First-principles data

Q: What does MACE-MPA-0 (machine-learned potential) give for Si1 Sn1 [C222]?
A: The unit-cell volume is 697.2 Å³ and the number of formula units Z is 16.

Task: estimate the PET-OMat-S+D3(BJ) (machine-learned potential) result for Ba1 O6 Pb1 Zr2 [Pmm2].
Answer: unit-cell volume (10 atoms) 148.2 Å³

Q: What does DFT-r2SCAN give for RbTe [Pbam]?
A: The volume of the conventional unit cell is 322.2 Å³, the number of atoms in the cell is 8 and the volume per atom is 40.28 Å³.

Task: estimate the DFT-r2SCAN result for CoSi [C2/m].
Answer: conventional cell volume (Z = 8) 184.5 Å³

Task: estimate the DFT-PBE result for Au7 Li1 O4 [C2/m].
Answer: conventional cell volume 417.7 Å³ and number of atoms in the cell 24

Q: What does PET-MAD-S 1.6 (machine-learned potential) give for MoC [F-43m]?
A: The cell volume is 102.6 Å³ and the number of atoms in the cell is 8.

Q: What does r2SCAN+rVV10 give for As1 Cd1 P1 Sn1 [I212121]?
A: The conventional cell volume is 424.5 Å³, the number of formula units Z is 4 and the volume per atom is 26.53 Å³.

Q: What does PET-OMat-S (machine-learned potential) give for Co3 Pd2 Pt2 [I4/mmm]?
A: The unit cell volume is 190.0 Å³ and the number of formula units Z is 2.

Q: What does DFT-PBEsol give for LaFe2Si2 [I4/mmm]?
A: The cell volume (10 atoms) is 157.3 Å³.

Q: What does MACE-MPA-0 (machine-learned potential) give for AlNbO4 [Cmmm]?
A: The volume of the conventional unit cell (Z = 2) is 128.4 Å³.

Task: estimate the DFT-r2SCAN result for tetragonal NaNbO3 [P4/mbm].
Answer: cell volume V 118.9 Å³ and number of formula units Z 2

Q: What does DFT-r2SCAN give for Bi1 Ir1 Sn1 [F-43m]?
A: The volume of the conventional unit cell is 279.6 Å³, the number of formula units Z is 4 and the volume per atom is 23.30 Å³.

Task: estimate the PET-MAD-S 1.6 (machine-learned potential) result for CuPt-ordered InGaP2 [R3m].
Answer: unit cell volume (hexagonal axes, 12 atoms) 275.5 Å³ and volume per atom 22.96 Å³

Q: What does PET-OMat-S (machine-learned potential) give for ZrCrN2 [P-6m2]?
A: The cell volume is 41.45 Å³ and the number of formula units Z is 1.

Task: estimate the r2SCAN+rVV10 result for Be1 N2 Sn2 [Pmc21].
Answer: conventional cell volume 151.5 Å³ and number of formula units Z 2

Q: What does r2SCAN+U give for CrWCl6 [P312]?
A: The volume of the unit cell (Z = 1) is 202.7 Å³.

Task: estimate the DFT-PBEsol result for Bi4 Se3 Te3 [C2].
Answer: conventional cell volume (20 atoms) 611.6 Å³

Q: What does DFT-HSE06 give for Au1 Cl4 Rb1 [C2/c]?
A: The cell volume V (Z = 4) is 766.8 Å³ and the volume per atom is 31.95 Å³.

Task: estimate the DFT-HSE06 result for Si3 Ti2 [P63/mmc].
Answer: cell volume (10 atoms) 163.0 Å³ and volume per atom 16.30 Å³

Task: estimate the r2SCAN+rVV10 result for C7H12AlBCl6N2 [P21].
Answer: unit-cell volume (58 atoms) 758.1 Å³

Q: What does DFT-PBEsol give for Ag1 Al1 O2 [P63/mmc]?
A: The conventional cell volume is 87.91 Å³, the number of formula units Z is 2 and the volume per atom is 10.99 Å³.

Task: estimate the DFT-PBEsol result for GaNbO4 [I-4m2].
Answer: unit cell volume 145.6 Å³ and number of atoms in the cell 12

Q: What does DFT-r2SCAN give for As4 Co2 Hf3 Pd2 [Pm]?
A: The conventional cell volume (11 atoms) is 184.2 Å³ and the volume per atom is 16.75 Å³.

Q: What does SevenNet-l3i5 (machine-learned potential) give for CaCuFeGe2 [I-4m2] (remark: not the ground state)?
A: The cell volume V (10 atoms) is 173.8 Å³ and the volume per atom is 17.38 Å³.